Simulation summary

PET-OMAD-S (machine-learned potential) run on Sc2ZrPd3 (space group P4/mmm) finished: bulk modulus = 118 GPa
HSE06 run on Ti4CN3 (space group I4/mmm, No. 139), at the lattice parameters of Zr4CN3 finished: calculated band gap = 0.00 eV
r²SCAN run on NaNiPS4 (space group I4/mcm, No. 140) finished: mean electron mass = 0.92 electron masses
r2SCAN+rVV10 with HSE06 band edges run on InAl2As3 (space group Cc, No. 9), Sn_In, growth conditions giving the lowest defect formation energy finished: formation energy with Fermi level in mid gap = 0.28 eV
r²SCAN run on Fe2Pt3Cu2 (space group Cmmm) finished: field gradient Vzz (Fe) = 3.92 ×10²¹ V/m², field gradient's asymmetry (Fe) = 0.54, field gradient Vzz (Cu) = -1.73 ×10²¹ V/m², field gradient's asymmetry (Cu) = 0.22, quadrupole coupling size (Cu) = 9.22 MHz, highest NQR line (Cu) = 4.65 MHz
r2SCAN+U run on K2Cu3CoF12 (space group P-1, No. 2) finished: energy above hull = 1 meV/atom, density = 3.73 g/cm³
r²SCAN run on Hf4C3N (space group Cmmm, No. 65) finished: density of states within about 0.2 eV of the Fermi level = 0.149 states/eV per atom
r2SCAN+U+rVV10 run on MnGa2Br8 (space group C2/m) finished: energy above hull = 0.0 meV/atom, density = 4.10 g/cm³
r2SCAN shifted to the HSE06 gap run on NaCu2PSe4 (space group I-42m, No. 121) finished: refractive index at 589 nm (across c) = 3.14, refractive index at 589 nm (along c) = 3.21
r²SCAN run on Cs3ReO5 (space group Cmcm) finished: energy above hull = 0.0 meV/atom, cohesive energy = 4.62 eV/atom, density = 5.66 g/cm³, formation energy with spin-orbit coupling = -1.974 eV/atom
r²SCAN run on ordered Ir2Ge0.5Si0.5 (space group P4/mmm, No. 123), at the lattice parameters of Ni4GeSi finished: lowest optical phonon at the zone centre (negative if imaginary) = 129.5 cm⁻¹
r²SCAN run on YPd6Ga (space group P4/mmm, No. 123) finished: nearest neighbours (Pd–Ga) = 2.71 Å, nearest neighbours (Pd–Pd) = 2.71 Å, nearest neighbours (Y–Pd) = 2.86 Å
r2SCAN+rVV10 run on Tl3TeF (space group Pm-3m) finished: nearest neighbours (Tl–F) = 2.62 Å, nearest neighbours (Tl–Te) = 3.70 Å
r²SCAN run on Sr2Zn3GaGe4 (space group P-4m2, No. 115) finished: colour CIELAB (L*) = 78, colour CIELAB (a*) = 0.00, colour CIELAB (b*) = -1, colour CIELAB (C*) = 1
r²SCAN run on LaYCu4 (space group Immm, No. 71) finished: field gradient Vzz (Cu) = 6.27 ×10²¹ V/m², field gradient's asymmetry (Cu) = 0.06, quadrupole coupling size (Cu) = 33.4 MHz, highest NQR line (Cu) = 16.7 MHz
HSE06 run on SrCrCuAs2 (space group I-4m2, No. 119) finished: calculated gap of one spin = 1.32 eV